Computed values

Y2RuIn8 (space group P4/mmm) / r2SCAN meta-GGA / bulk resistivity times mean free path along the axis where the product is largest 28.9 ×10⁻¹⁶ Ω m²
Ta4RhGa (space group I422) / PET-OMAD-S (machine-learned potential) / V/N 16.6 Å³/atom
Li2NiSn2 (space group I4_1/amd) / r2SCAN meta-GGA / incompressibility 63 GPa
InMnGaCl6 (space group P312), ferromagnetic order / AM05 / magnetic moment 0.56 μB per atom
AgCu2PS4 (space group Pmn2_1) / r2SCAN + SOC / intrinsic carrier density at 900 K 7.6e+15 per cm³
Li8N2Te (space group I4_1md) / r2SCAN meta-GGA / incompressibility 50 GPa
C11H20N2O (space group P21) / r2SCAN+rVV10 / m_h* (∥ b) 16 m₀ / hole effective mass m_h* at 27° from the (100) normal 29 m₀ / hole eff. mass (4° from [10−1]) 42 m₀
ordered AgTe0.5S0.5 (space group Cmc2_1), electron carriers / r2SCAN + SOC (remark: The undoped crystal's own electrons and holes change the coefficient by 10 μV/K or more up to 10²⁰ per cm³ at 300 K, up to 10²¹ at 600 K and up to 10²¹ at 900 K, and the second set's often at heavier doping and lower temperature too. Those values hang on the overlap, and on giving electrons and holes the same relaxation time. r2SCAN can close a real gap. HSE06 gives these bands no gap) / maximum power factor divided by relaxation time at 300 K 1.9 ×10¹⁰ W/(m K² s) / maximum power factor divided by relaxation time at 600 K 7.3 ×10¹⁰ W/(m K² s) / maximum power factor divided by relaxation time at 900 K 15 ×10¹⁰ W/(m K² s)
calcium orthovanadate (Ca3V2O8) (space group C2/m), -0.75% strain applied along the [010] axis / GW (G0W0 from r2SCAN) / calculated E_gap 5.83 eV; vs measured: unstrained Ca3V2O8 (R3c): optical gap 3.5 eV (fundamental absorption boundary, optical absorption)
Na2Nb4O11 (space group Cc) / r2SCAN meta-GGA / m_h* (∥ b) 2.7 m₀ / a-axis hole effective mass 2.9 m₀ / effective mass of holes along c* 30 m₀
Sc3GaO6 (space group Cmc2_1) / r2SCAN meta-GGA / position of the strongest Raman peak 463 cm^-1 / percent of the area under the Raman spectrum due to the strongest band 9 / scattering efficiency of the strongest Raman line 44 ×10⁻⁹ per cm per sr / Raman efficiency summed over all modes 470 ×10⁻⁹ per cm per sr / average electronic dielectric constant 4.38
CaLuHf2N4 (space group R-3m), (01-18) surface plane / r2SCAN meta-GGA / work function 1.77 eV
Sr2Zn2SiN4 (space group Pc) / r2SCAN meta-GGA / calculated min. direct gap 1.57 eV
gupeiite (triiron silicide) / r2SCAN meta-GGA / unscreened plasma frequency 6.29 eV / rms band velocity at the Fermi level 4.94 ×10⁵ m/s / bulk resistivity × electron mean free path 7.01 ×10⁻¹⁶ Ω m² / degree of spin polarization of the current 53 %
Ti3MnCo4 (space group R-3m) / r2SCAN meta-GGA / average Bader volume per Ti atom 9.6 Å3 / average Bader volume per Mn atom 12.1 Å3 / average Bader volume per Co atom 15.6 Å3
Sr2Ir3PdSn4 (space group P-4m2) / r2SCAN meta-GGA / incompressibility 107 GPa
AuBe5-type ZrCu5 / r2SCAN meta-GGA / plasma frequency 4.2 eV / root mean square electron velocity on the Fermi surface 0.39 ×10⁶ m/s / spin-summed density of states at the Fermi energy 0.60 per eV per atom / Eliashberg coupling constant λ 0.47 / electron-phonon coupling parameter for transport 0.47 / phonon energy at which the cumulative transport electron-phonon coupling reaches half its total 16 meV
Ti3MnRh2Ga3 (space group P-62m) / r2SCAN meta-GGA / 4s orbital population per Ga atom (occupied states) 1.1 / occupied Ga 4s band center relative to the Fermi level -7.40 eV / 4p orbital population per Ga atom (occupied states) 2.4 / occupied Ga 4p band center relative to the Fermi level -3.41 eV
tetragonal MnAl (001) on top of cubic CaS (100) / r2SCAN+rVV10 with HSE06 band edges (remark: this method failed a lab check: a barrier's change between two metals on one substrate) / electron barrier height 0.245 eV / hole barrier height 3.15 eV
Ca2MnTeO6 (space group Fm-3m) / rVV10+SOC (remark: not the ground state) / calculated E_gap 0.00 eV
ordered Rb0.8K0.2H (space group R-3m) / optB88-vdW / E_f -0.16 eV atom⁻¹
Rb2BaCu2H6 (space group C2/m) / r2SCAN shifted to the HSE06 gap / RI at 589 nm (vibration direction 46° from a) 1.98 / refractive index for 589 nm light polarised parallel to the b-axis 2.04 / n(589 nm) at 23° from c 2.06
Si0.069C0.931 (space group Fd-3m), substitutionally disordered alloy / HSE06 hybrid DFT / calculated band-gap energy (incl. SOC) 4.08 eV
BaLa3Ti4O12 (space group P1) / r2SCAN+U / N_v at 300 K 2e+20 per cm³ / VB1–VB2 splitting in the spin channel of the VBM 0.06 eV / energy separation between the spin-up and spin-down valence-band maxima 0.07 eV